First-principles data

With DFT (r2SCAN), we obtain for Sr₃Zn₁₁ (space group Immm) an unscreened Drude plasma energy of 4.15 eV, a lowest of the three principal unscreened plasma energies of 3.75 eV, a lowest plasmon frequency of 11.08 eV, a localized surface plasmon resonance quality factor −ε_1/ε_2 at 633 nm of 0.69, a percentage of solar radiation absorbed by an opaque slab of 29 % and a daylight transmittance of a 10 nm film of 23 %.
With DFT (r2SCAN), we obtain for YbO(OH) (space group P21/m) a mean atomic volume of 10.5 Å³ per atom.
With DFT (r2SCAN), we obtain for ThRu₄As₁₂ (space group Im3̄) an energy above the convex hull of 0.0 meV/atom, a cohesive energy per atom of 4.41 eV atom⁻¹, a crystal density of 8.21 g/cm³ and an E_form (SOC) of -0.549 eV atom⁻¹.
Calculations on CrAl₄ (110) (space group I4/m) (9.1-Å-thick slab) with HISS yield a calculated E_g of 0.00 eV.